Simulation summary

According to DFT-r2SCAN, ReAlSi (space group P4/nmm) has a Re 5d orbital occupancy per atom of 6.4, a Re 5d-band center vs. VBM (occupied states) of -3.12 eV, an Al 3p orbital occupancy per atom of 2.2, an Al 3p-band center vs. VBM (occupied states) of -4.60 eV, a Si 3p orbital occupancy per atom of 2.7 and a Si 3p-band center vs. VBM (occupied states) of -5.16 eV.

According to r2SCAN+rVV10 and r2SCAN, Sr3AlAs3 (space group Cmce) has a position of the strongest Raman peak of 209 cm^-1, an area % of the strongest Raman peak of 18, a Raman scattering efficiency of the most intense mode of 410 ×10⁻⁹ per cm per sr, a summed Raman efficiency ΣS_i (all peaks) of 2300 ×10⁻⁹ per cm per sr and a mean ε∞ of 7.72.

According to DFT-r2SCAN, IrCo5Fe6 (space group Immm, no. 71) has a plasma energy of 5.80 eV, an rms Fermi velocity ⟨v_F²⟩^(1/2) of 6.12 ×10⁵ m/s, a λ × ρ0 of 10.9 ×10⁻¹⁶ Ω m², an ωp,min of 5.66 eV, an ωp,max of 6.05 eV and a product of bulk resistivity and mean free path (ρ0λ) along the optimal axis of 10.2 ×10⁻¹⁶ Ω m².

According to DFT-r2SCAN, CrLuPoO6 (space group P-31c, no. 163) has an effective mass of conduction electrons within the a–b plane of 3.8 m0 and an electron effective mass along c of 2.9 m0.

According to r2SCAN+rVV10, La2Ba2Sb2O (space group I4/mmm, no. 139) has a d ln M/d ln V of -9.88 and a bulk modulus of elasticity of 47.6 GPa.

At the DFT-r2SCAN level, the (011) surface of ThSc7ErCa3O16 (space group P21, no. 4) shows a specific surface energy of 1.22 J m-2.

At the HSE06 + spin-orbit coupling level, conduction electrons in ZrMg2O4 (space group C2/m, no. 12) shows a Seebeck coefficient at 300 K and a carrier concentration of 1e+18 cm⁻³ of -478 uV/K, a Seebeck coefficient at 300 K and a carrier concentration of 1e+19 cm⁻³ of -284 uV/K, a Seebeck coefficient at 300 K and a carrier concentration of 1e+20 cm⁻³ of -119 uV/K and a Seebeck coefficient at 300 K and a carrier concentration of 1e+21 cm⁻³ of -49 uV/K.

At the DFT-r2SCAN level, In2Mg3Ca3 (space group P-62m, no. 189) shows a first-neighbor distance r(Mg–In) of 3.08 Å and a first-neighbor distance r(Ca–In) of 3.25 Å.

At the r2SCAN+rVV10 with HSE06 band edges level, cubic Na2Te (111) on a hexagonal WSe2 (0001) substrate shows a barrier height for holes going from Na2Te to WSe2 of 0.544 eV and a barrier height for electrons going from WSe2 to Na2Te of 1.85 eV.

At the DFT-HSE06 level, a C_N-Vac_Al pair in wurtzite AlN (space group P63mc, no. 186) (remark: C_N–v_Al(+2) can rearrange into a lower defect; C_N–v_Al(+2) may not be converged; C_N–v_Al can rearrange into a lower defect; v_Al can rearrange into a lower defect) shows an Eb ((C_N-Vac_Al)^+2 formed from C_N^+1 + Vac_Al^+1, > 0 is attractive) of 5.75 eV.

According to DFT-HSE06, BiAuOS (space group P21) has a calculated electronic band gap of 1.98 eV.

At the r2SCAN+rVV10 level, CsAcS2 (space group R-3m) shows an electric field gradient Vzz at Cs of -10.9 ×10²¹ V/m², an EFG asymmetry parameter η at the Cs site of 0.00, a magnitude of the Cs quadrupole coupling constant of 0.901 MHz, a highest-frequency Cs NQR line of 0.193 MHz, an electric field gradient Vzz at Ac of 15.7 ×10²¹ V/m² and an EFG asymmetry parameter η at the Ac site of 0.00.